HSE06 predicts that NaFeAlH6 (P312) has a calculated E_gap of 3.5 eV.
v2-sregTM gives Tl2GaAl2N5 (I-4m2) a calculated E_gap of 0.0 eV.
r2SCAN0 gives SrCa3Ge2O8 (Pm) (on the lattice of SrCa3Sn2O8) a calculated E_gap of 5.0 eV.
HSE06 gives Na2LiTaS4 (P-42m, tetragonal) a calculated E_gap of 4.2 eV.
r2SCAN+rVV10 predicts that BaSn2IF5 (Pmma, orthorhombic) has a calculated E_gap of 2.8 eV.
HSE06 gives CsNdF4 (P4/mmm) (remark: 4f levels left out) a calculated E_gap of 7.9 eV.
r2SCAN gives Ce3CrN6 (Cmc21, orthorhombic) a calculated E_gap of 1.4 eV.
r2SCAN gives ordered Mg0.75Zn0.25S (P-43m, cubic) a calculated E_gap of 3.6 eV.